Computed values

| formula | symmetry | theory | result |
|---|---|---|---|
| NpUBaS₆ | P-31c, no. 163 | r2SCAN+rVV10 | unit-cell volume 528.7 Å³; number of atoms in the cell 18 |
| AgCo₂ | I4/mmm, no. 139 | WC | unit cell volume (Z = 2) 76.31 Å³; volume per atom 12.72 Å³ |
| Re5Ga | Cmmm | PBEsol | cell volume V 174.2 Å³; number of formula units Z 2 |
| OsK₂Cs₂O₄ | C2/m, no. 12 | r2SCAN | unit cell volume (Z = 2) 397.1 Å³; volume per atom 22.06 Å³ |
| CdBeMgSe₃ | Cc, no. 9 | SevenNet-l3i5 (machine-learned potential) | unit cell volume (24 atoms) 579.5 Å³ |
| CoY₂NaO₆ | P2₁/c, no. 14 | PBE | unit cell volume 233.4 Å³; number of atoms in the cell 20; volume per atom 11.67 Å³ |
| Ga₃Pd₂ | P-3m1, no. 164 | HISS | unit cell volume (5 atoms) 80.26 Å³ |
| Cr₂LiRb₃O₈ | P-3m1, no. 164 | r2SCAN | cell volume 226.5 Å³; number of formula units Z 1 |